At the DFT-r2SCAN level, B₂CMg (#38) shows a volume of the unit cell (Z = 4) of 151.8 Å³.

At the DFT-PBEsol level, N₃Sc₂Ti (#164) shows a volume of the unit cell of 62.49 Å³ and a number of formula units Z of 1.

At the DFT-r2SCAN level, CaTa2Ni4 (P4/mmm) shows a volume of the unit cell (77 atoms) of 1293 Å³ and a volume per atom of 16.79 Å³.

At the DFT-r2SCAN level, ReSiTa (#189) shows a volume of the unit cell of 132.7 Å³ and a number of formula units Z of 3.

At the DFT-r2SCAN level, CaI₄La₂Pb (#44) shows a volume of the unit cell of 674.1 Å³ and a number of atoms in the cell of 16.

According to DFT-PBEsol, LiMg2O4 (Imma) has a volume of the unit cell of 271.5 Å³ and a number of atoms in the cell of 28.

According to HISS, Pt2Al3 (R-3m) has a volume of the unit cell (hexagonal axes) of 225.2 Å³ and a number of formula units Z of 3.

According to DFT-r2SCAN, Al₅Bi₂PSb₂ (#119) has a volume of the unit cell (Z = 2) of 568.5 Å³ and a volume per atom of 28.42 Å³.

At the DFT-r2SCAN level, Cd2Sn2SbP3 (C2) shows a volume of the unit cell (16 atoms) of 441.4 Å³.

At the DFT-HSE06 level, CaTiGeO5 (Cc) shows a volume of the unit cell of 389.4 Å³, a number of atoms in the cell of 32 and a volume per atom of 12.17 Å³.

According to DFT-r2SCAN, Pd4Pt5Al4 (I4/m) has a volume of the unit cell (Z = 2) of 379.3 Å³.

At the DFT-r2SCAN level, IO₅Pr (#15) shows a volume of the unit cell (Z = 4) of 418.0 Å³ and a volume per atom of 14.93 Å³.

According to DFT-HSE06, NiBiIn4 (P4/mmm) has a volume of the unit cell (Z = 1) of 152.4 Å³ and a volume per atom of 25.40 Å³.

At the r²SCAN+rVV10 level, Na₃PuTe₆Y₂ (#12) shows a volume of the unit cell (Z = 2) of 757.4 Å³.

According to DFT-r2SCAN, GeIrRuV (#99) has a volume of the unit cell of 54.84 Å³ and a number of atoms in the cell of 4.

According to DFT-HSE06, PdSb2 (Pnnm) has a volume of the unit cell of 141.1 Å³ and a number of formula units Z of 2.

At the r²SCAN+D3(BJ) level, C₁₂H₁₂Br₂Cl₂CuN₂ (#2) shows a volume of the unit cell of 369.2 Å³ and a number of formula units Z of 1.

At the DFT-r2SCAN level, ThMn2H6 (Imm2) shows a volume of the unit cell (Z = 2) of 162.7 Å³.

According to DFT-PBEsol, Fe₅MnNi₆ (#8) has a volume of the unit cell of 261.0 Å³, a number of formula units Z of 2 and a volume per atom of 10.87 Å³.

According to DFT-r2SCAN, AsMn₃Pd₁₂ (#123) has a volume of the unit cell (Z = 1) of 238.4 Å³ and a volume per atom of 14.90 Å³.

According to DFT-r2SCAN, cubic NaTaO3 (Pm-3m) has a volume of the unit cell (5 atoms) of 61.41 Å³ and a volume per atom of 12.28 Å³.

According to DFT (LDA), Hf₂Si (#194) has a volume of the unit cell (6 atoms) of 104.7 Å³.

At the DFT-r2SCAN level, Cd3Be2Se4Te (R3m) shows a volume of the unit cell (hexagonal axes) of 756.4 Å³ and a number of atoms in the cell of 30.

At the PET-OMAD-S (machine-learned potential) level, C₃Ta₂Ti (#164) shows a volume of the unit cell (6 atoms) of 63.63 Å³ and a volume per atom of 10.60 Å³.

At the SevenNet-0 (machine-learned potential) level, AuPb₂Sn₂ (#41) (remark: doubtful: it relaxed to a cell whose proportions differ from the given one's by over 8%) shows a volume of the unit cell of 566.7 Å³ and a number of atoms in the cell of 20.

At the r²SCAN+rVV10 level, As₂Ni₃Tm (#12) shows a volume of the unit cell (Z = 6) of 513.0 Å³.

According to PBE+U, EuPRh₂Si (#139) has a volume of the unit cell (Z = 4) of 348.8 Å³ and a volume per atom of 17.44 Å³.

According to MS1, HgMg₂Te₄Zn (#25) has a volume of the unit cell (8 atoms) of 261.9 Å³ and a volume per atom of 32.74 Å³.

At the DFT-PBEsol level, O₂Si (#180) shows a volume of the unit cell of 126.2 Å³ and a number of atoms in the cell of 9.

At the r²SCAN+rVV10 level, F₇NNbTa (#46) shows a volume of the unit cell of 568.4 Å³ and a number of formula units Z of 4.

At the r²SCAN+rVV10 level, YC (C2/m) shows a volume of the unit cell of 468.2 Å³ and a number of atoms in the cell of 28.

At the HISS level, CrMoV₂ (#65) (remark: doubtful: it relaxed to a cell whose proportions differ from the given one's by over 8%) shows a volume of the unit cell of 103.6 Å³ and a number of formula units Z of 2.